| Compound | Symmetry | Method | Remark | Result |
|---|---|---|---|---|
| InSn2As | I-42d | r2SCAN+rVV10 | - | net magnetic moment 0.00 μB per formula unit |
| ruthenium ditelluride (RuTe₂) | Pa3̄, No. 205 | DFT-PBEsol | - | net magnetic moment 0.00 μB per formula unit |
| La₆CoIn₂Ga | R3̄, No. 148 | DFT-r2SCAN | - | net magnetic moment per formula unit 0.00 μB |
| MnScSe₃ | R3̄, No. 148 | DFT-r2SCAN | - | magnetic moment per formula unit 4.0 μB |
| Cs₃BiS₃ | P2₁3, No. 198 | DFT-r2SCAN | - | net moment per formula unit 0.00 μB |
| BaZnMoF₇ | P2₁/c, No. 14 | r2SCAN+U | the magnetic order is undecided | magnetic moment 0.00 μB/formula unit |
| GdY₃Sc₄O₁₂ | Pm, No. 6 | DFT-HSE06 | another spin order may be lower | magnetic moment 7.0 μB per formula unit |
| Na₂CdSnTe₄ | I4̄2m, No. 121 | r2SCAN+rVV10 | - | total spin moment 0.00 μB/formula unit |
| AsSeI | P2₁/c, No. 14 | r2SCAN+D4 | - | magnetic moment per formula unit 0.00 μB |
| Cu3N | Pm-3m | DFT-HSE06 | - | magnetic moment 0.00 μB/formula unit |
| Hf2CN | R-3m | DFT-r2SCAN | - | magnetic moment 0.00 μB/formula unit |
| LiCoP₂O₇ | C2, No. 5 | r2SCAN+U | - | magnetic moment 0.00 μB per formula unit |